Computed values

compound, space group, case, method, net cell magnetic moment change ΔM for one added As atom [μB]
Co2AlSi2, P-3m1, interstitial As, r²SCAN, 0.00